V3Al (Pm-3n) by r2SCAN meta-GGA => unit cell volume (8 atoms) 113.5 Å³, volume per atom 14.19 Å³
zinc germanium dinitride (ZnGeN2) (P3m1) by rSCAN => unit cell volume 46.12 Å³, number of formula units Z 1